First-principles data

Sc3Al intermetallic (P6_3/mmc, no. 194) was studied in DFT-r2SCAN, where its ⟨V_Bader⟩(Sc) equals 15.6 Å3 and its ⟨V_Bader⟩(Al) equals 36.8 Å3.
C16H12Cl3NO3 (P-1, no. 2) was studied in r2SCAN+rVV10, where its ⟨V_Bader⟩(C) equals 9.7 Å3, its ⟨V_Bader⟩(H) equals 6.2 Å3, its ⟨V_Bader⟩(O) equals 17.0 Å3, its ⟨V_Bader⟩(N) equals 11.4 Å3 and its ⟨V_Bader⟩(Cl) equals 30.4 Å3.
PdTeO4 (P2_1/c, no. 14) was studied in DFT-r2SCAN, where its ⟨V_Bader⟩(Pd) equals 14.1 Å3, its ⟨V_Bader⟩(Te) equals 9.2 Å3 and its ⟨V_Bader⟩(O) equals 12.3 Å3.
Within DFT-r2SCAN, PbTbCuSe3 (Pnma) is found to have a ⟨V_Bader⟩(Pb) of 24.9 Å3, a ⟨V_Bader⟩(Tb) of 16.6 Å3, a ⟨V_Bader⟩(Cu) of 14.3 Å3 and a ⟨V_Bader⟩(Se) of 30.3 Å3.